DFT results

formula; space group; functional; result
MgPtCuIn; F-43m; r2SCAN; "interband contribution to ε2 at 3 eV 13; interband contribution to ε2 at 5 eV 6.0"
hexagonal Zr₆SiTe₂; P6̄2m; r2SCAN; "interband contribution to ε2 at 0.5 eV 65; interband contribution to ε2 at 0.75 eV 40; interband contribution to ε2 at 1 eV 25; interband contribution to ε2 at 1.25 eV 31; interband contribution to ε2 at 1.5 eV 35; interband contribution to ε2 at 2 eV 30"
tetragonal Y₂Ni₄Ge₃P; P4mm; r2SCAN; "interband contribution to ε2 at 3 eV 11; interband contribution to ε2 at 5 eV 9.0"
hexagonal SrPdAs; P6₃/mmc; r2SCAN; "interband contribution to ε2 at 0.5 eV 1.0; interband contribution to ε2 at 0.75 eV 5.7; interband contribution to ε2 at 1 eV 23; interband contribution to ε2 at 1.25 eV 4.5; interband contribution to ε2 at 1.5 eV 2.0; interband contribution to ε2 at 2 eV 11"
Ca2Ga3Al5; Ibam; r2SCAN; "interband contribution to ε2 at 3 eV 26; interband contribution to ε2 at 5 eV 4.9"
cubic TiCu₄Zn; F4̄3m; r2SCAN; "interband contribution to ε2 at 0.5 eV 94; interband contribution to ε2 at 0.75 eV 136; interband contribution to ε2 at 1 eV 65; interband contribution to ε2 at 1.25 eV 38; interband contribution to ε2 at 1.5 eV 37; interband contribution to ε2 at 2 eV 24"
orthorhombic Sr₂NiPdGa₄; Amm2; r2SCAN; "interband contribution to ε2 at 0.5 eV 64; interband contribution to ε2 at 0.75 eV 55; interband contribution to ε2 at 1 eV 36; interband contribution to ε2 at 1.25 eV 24; interband contribution to ε2 at 1.5 eV 19; interband contribution to ε2 at 2 eV 9.1"
tetragonal WRhPt₆; I4/mmm; r2SCAN; "interband contribution to ε2 at 3 eV 19; interband contribution to ε2 at 5 eV 6.2"
tetragonal Y₄ScAg; P4/mmm; r2SCAN; "interband contribution to ε2 at 0.5 eV 33; interband contribution to ε2 at 0.75 eV 28; interband contribution to ε2 at 1 eV 26; interband contribution to ε2 at 1.25 eV 24; interband contribution to ε2 at 1.5 eV 19; interband contribution to ε2 at 2 eV 15"
ZrIr2Zn; P4/mmm; r2SCAN; "interband contribution to ε2 at 0.5 eV 13; interband contribution to ε2 at 0.75 eV 14; interband contribution to ε2 at 1 eV 22; interband contribution to ε2 at 1.25 eV 31; interband contribution to ε2 at 1.5 eV 31; interband contribution to ε2 at 2 eV 28"
tetragonal Sc₄AlGe₇; I4̄m2; r2SCAN; "interband contribution to ε2 at 3 eV 16; interband contribution to ε2 at 5 eV 9.7"
tetragonal Ca₆As₃O₂; I4/mmm; r2SCAN; "interband contribution to ε2 at 3 eV 1.7; interband contribution to ε2 at 5 eV 6.1"
MgVPd2; P4/mmm; r2SCAN; "interband contribution to ε2 at 3 eV 12; interband contribution to ε2 at 5 eV 7.2"
BaZn3F9; P6/mmm; r2SCAN; "interband contribution to ε2 at 3 eV 0.28; interband contribution to ε2 at 5 eV 0.03"
cubic HfZrRuIr; F4̄3m; r2SCAN; "interband contribution to ε2 at 3 eV 16; interband contribution to ε2 at 5 eV 14"
hexagonal Ag₆Zn₆In; P6/mmm; r2SCAN; "interband contribution to ε2 at 0.5 eV 83; interband contribution to ε2 at 0.75 eV 81; interband contribution to ε2 at 1 eV 71; interband contribution to ε2 at 1.25 eV 59; interband contribution to ε2 at 1.5 eV 42; interband contribution to ε2 at 2 eV 20"
tetragonal Y₂FePdC; P4/mmm; r2SCAN; "interband contribution to ε2 at 0.5 eV 30; interband contribution to ε2 at 0.75 eV 26; interband contribution to ε2 at 1 eV 22; interband contribution to ε2 at 1.25 eV 18; interband contribution to ε2 at 1.5 eV 17; interband contribution to ε2 at 2 eV 16"
rhombohedral Sr₂Cu₆Al₃; R3̄c; r2SCAN; "interband contribution to ε2 at 3 eV 10; interband contribution to ε2 at 5 eV 4.4"
cubic TaNi₄Ir; F4̄3m; r2SCAN; "interband contribution to ε2 at 0.5 eV 107; interband contribution to ε2 at 0.75 eV 99; interband contribution to ε2 at 1 eV 47; interband contribution to ε2 at 1.25 eV 35; interband contribution to ε2 at 1.5 eV 35; interband contribution to ε2 at 2 eV 30"
orthorhombic CaFe₂Al; Pmma; r2SCAN; "interband contribution to ε2 at 0.5 eV 54; interband contribution to ε2 at 0.75 eV 40; interband contribution to ε2 at 1 eV 33; interband contribution to ε2 at 1.25 eV 23; interband contribution to ε2 at 1.5 eV 18; interband contribution to ε2 at 2 eV 16"
rhombohedral CaUP₂; R3̄m; r2SCAN; "interband contribution to ε2 at 0.5 eV 12; interband contribution to ε2 at 0.75 eV 4.3; interband contribution to ε2 at 1 eV 3.4; interband contribution to ε2 at 1.25 eV 3.6; interband contribution to ε2 at 1.5 eV 6.7; interband contribution to ε2 at 2 eV 11"
tetragonal Ta₆MoIr; I4/mmm; r2SCAN; "interband contribution to ε2 at 3 eV 20; interband contribution to ε2 at 5 eV 13"
CaAg2Sn; Fm-3m; r2SCAN; "interband contribution to ε2 at 0.5 eV 14; interband contribution to ε2 at 0.75 eV 19; interband contribution to ε2 at 1 eV 25; interband contribution to ε2 at 1.25 eV 21; interband contribution to ε2 at 1.5 eV 22; interband contribution to ε2 at 2 eV 37"
hexagonal SrGaGe; P6̄m2; r2SCAN; "interband contribution to ε2 at 3 eV 10; interband contribution to ε2 at 5 eV 6.4"